When triclinic AsTeS<sub>2</sub> (P1, no. 1) is calculated with HSE06 + spin-orbit coupling, the undoped Seebeck coefficient along the best-conducting direction at 900 K is -328 μV K⁻¹ and the thermopower S at 900 K (undoped, direction of second-highest electrical conductivity) is -309 μV K⁻¹.

We ran r2SCAN + spin-orbit coupling on monoclinic AsS<sub>2</sub> (P2<sub>1</sub>, no. 4) and found that its S<sub>undoped</sub>(900 K) is -328 μV K⁻¹.

We ran HSE06 + spin-orbit coupling on tetragonal Y<sub>2</sub>Ti<sub>2</sub>O<sub>5</sub>S<sub>2</sub> (YTOS) (I4/mmm, no. 139) and found that its S<sub>undoped</sub>(900 K) is -234 μV K⁻¹.

When tetragonal ordered Hg<sub>0.75</sub>Cd<sub>0.25</sub>S (I-42m, no. 121) is calculated with HSE06 + spin-orbit coupling, the S<sub>undoped</sub>(600 K) is -485 μV K⁻¹ and the S<sub>undoped</sub>(900 K) is -302 μV K⁻¹.

When orthorhombic Hg<sub>2</sub>CdTeSe<sub>2</sub> (Cmc2<sub>1</sub>, no. 36) is calculated with HSE06 + spin-orbit coupling, the Seebeck coefficient S<sub>c</sub> of the undoped material at 300 K is -449 μV K⁻¹, the Seebeck coefficient S<sub>c</sub> of the undoped material at 600 K is -225 μV K⁻¹ and the Seebeck coefficient S<sub>c</sub> of the undoped material at 900 K is -164 μV K⁻¹.

When monoclinic Ba<sub>6</sub>TeSe<sub>3</sub>S<sub>2</sub> (C2/m, no. 12) is calculated with r2SCAN + spin-orbit coupling, the undoped Seebeck coefficient along the best-conducting direction at 900 K is -227 μV K⁻¹, the thermopower S at 900 K (undoped, direction of second-highest electrical conductivity) is -414 μV K⁻¹ and the Seebeck coefficient α without doping (third most conductive axis, T = 900 K) is -974 μV K⁻¹.

When monoclinic NbAs<sub>2</sub> (niobium diarsenide) (C2/m, no. 12) is calculated with r2SCAN + spin-orbit coupling (remark: The undoped crystal's own electrons and holes change the coefficient by 10 μV/K or more up to 10²⁰ per cm³ at 300 K, up to 10²¹ at 600 K and up to 10²¹ at 900 K, and the second set's often at heavier doping and lower temperature too. Those values, of which some even have their sign reversed, hang on the overlap, and on giving electrons and holes the same relaxation time. r2SCAN can close a real gap. HSE06 gives these bands no gap), the Seebeck coefficient α without doping (third most conductive axis, T = 300 K) is 35 μV K⁻¹, the Seebeck coefficient α without doping (third most conductive axis, T = 600 K) is 31 μV K⁻¹ and the Seebeck coefficient α without doping (third most conductive axis, T = 900 K) is 28 μV K⁻¹.

When orthorhombic ZrSe<sub>5</sub> (Cmcm, no. 63) is calculated with HSE06 + spin-orbit coupling, the S<sub>undoped</sub>(300 K) is -15 μV K⁻¹, the S<sub>undoped</sub>(600 K) is -14 μV K⁻¹ and the S<sub>undoped</sub>(900 K) is -22 μV K⁻¹.